First-principles data

compound	symmetry	system	method	remark	electron effective mass [m_0]
K4MnMo3O12	P-1	-	r2SCAN+U	-	11.00
monoclinic RbAuI2Br	C2/m	-	r2SCAN+rVV10	-	0.17
orthorhombic RbSr(BH4)3	Pna2_1	-	r²SCAN	-	0.94
orthorhombic Na2MgS2	Ibam	-	r²SCAN	-	0.31
orthorhombic KVO2(IO3)2·H2O	P2_12_12_1	-	r²SCAN	-	21.00
triclinic C4H8N2O2Se	P-1	at 1.5 GPa	HISS	doubtful	2.55
trigonal K3CdMn2F9	P-3m1	-	r2SCAN+U	-	0.56
tetragonal HfZrTiO6	I4mm	-	PBEsol	doubtful	1.36
calcite-type FeBO3	-	-	TPSS	doubtful	2.48
triclinic GaB4As3PSb	P1	at 12 GPa	LDA	doubtful	0.30
monoclinic Na2CeUSe4	P2/m	-	r2SCAN+rVV10	-	0.80
cubic Au3VSe4	P-43m	-	TASK	doubtful	1.53